BiMnO3 (space group P4mm) by MACE-MPA-0 (machine-learned potential) => unit cell volume (Z = 1) 63.94 Å³, volume per atom 12.79 Å³
V2MnO3F3 (space group Pmn21) by PBE+U => unit cell volume (Z = 2) 211.9 Å³, volume per atom 11.77 Å³
zabuyelite (Li2CO3) by PBE+D4 => unit cell volume 240.7 Å³, number of atoms in the cell 24
LaMgPd (space group P-62m) by DFT (r2SCAN) => unit cell volume 216.4 Å³, number of formula units Z 3
SiGe3 (space group Cm) by DFT-PBEsol => unit cell volume 532.4 Å³, number of formula units Z 6
Ca2AlVO5 (space group Cm) by r2SCAN+U => unit cell volume (Z = 4) 430.6 Å³, volume per atom 11.96 Å³
La3As2Te (space group Immm) by HISS => unit cell volume 370.7 Å³, number of atoms in the cell 12
Sr4MgS5 (space group I4/mmm) by DFT-PBEsol => unit cell volume (Z = 2) 502.4 Å³, volume per atom 25.12 Å³
B2 AgMg by DFT (r2SCAN) => unit cell volume 35.91 Å³, number of atoms in the cell 2
Al2STe2 (space group Imm2) by SCAN => unit cell volume (10 atoms) 292.9 Å³
hexagonal close-packed Y by PET-OMAD-S (machine-learned potential) => unit cell volume 62.65 Å³, number of atoms in the cell 2
Ga2AlBN4 (space group P3m1) by DFT-PBEsol => unit cell volume (8 atoms) 78.28 Å³, volume per atom 9.785 Å³
Ta2Pt2SiGe (space group Pm) by HISS => unit cell volume 93.26 Å³, number of formula units Z 1, volume per atom 15.54 Å³
NbAl3 (space group P4/mmm) by PET-OMAD-S (machine-learned potential) => unit cell volume (Z = 1) 65.44 Å³
CuSiO2F2 (space group Cmcm) by DFT (r2SCAN) => unit cell volume 287.5 Å³, number of atoms in the cell 24
HfNb5Mo4 (space group R-3m) by DFT (r2SCAN) => unit cell volume (hexagonal axes, 30 atoms) 517.5 Å³
MgZnGa2 (space group Pnma) by DFT (r2SCAN) => unit cell volume 276.2 Å³, number of formula units Z 4
Zr5Cu3 (space group P4/mmm) by DFT (r2SCAN) => unit cell volume 150.3 Å³, number of atoms in the cell 8
Ga4TeSeS2 (space group Fmm2) by DFT-PBEsol => unit cell volume 722.8 Å³, number of formula units Z 4
Hf4SiC5 (space group R3m) by rev-vdW-DF2 => unit cell volume (hexagonal axes, Z = 3) 436.1 Å³, volume per atom 14.54 Å³
CuRhF6 (space group R-3) by hybrid DFT (HSE06) => unit cell volume (hexagonal axes) 279.6 Å³, number of atoms in the cell 24
Mg24Zn4Ni3SnO32 (space group I4/mmm) by r2SCAN+U => unit cell volume (Z = 2) 1222 Å³
BaLaIr (space group P3m1) by vdW-DF-C09 (remark: doubtful: it relaxed to a cell whose proportions differ from the given one's by over 8%) => unit cell volume 102.8 Å³, number of formula units Z 1
Li5S2Br (space group P3m1) by DFT (r2SCAN) => unit cell volume 143.6 Å³, number of atoms in the cell 8
NbPd4 (space group I4/m) by DFT (r2SCAN) => unit cell volume (10 atoms) 152.9 Å³
Heusler Fe2VAl by DFT-PBE => unit cell volume 185.4 Å³, number of formula units Z 4
Zr6In2N (space group Fm-3m) by HISS => unit cell volume (Z = 4) 724.8 Å³
CaRhIr2Ga4 (space group R-3m) by DFT (r2SCAN) => unit cell volume (hexagonal axes, 24 atoms) 402.0 Å³, volume per atom 16.75 Å³
LiSrPd (space group P4/nmm) by DFT (r2SCAN) => unit cell volume 142.0 Å³, number of formula units Z 2
B5P2AsSb2 (space group Imm2) by DFT-PBEsol => unit cell volume 285.2 Å³, number of atoms in the cell 20, volume per atom 14.26 Å³
MgS (space group P63mc) by DFT-PBE => unit cell volume 277.0 Å³, number of atoms in the cell 12
Ga5N3Se2S (space group Pmm2) by PET-OMAD-S (machine-learned potential) => unit cell volume 171.3 Å³, number of atoms in the cell 11